DFT results

When magnesium manganese gold telluride (MgMnAuTe₆) (space group Pca2₁, orthorhombic) is calculated with DFT (r2SCAN) (remark: with spin-orbit coupling), the formation energy with respect to competing phases is 63 meV atom⁻¹.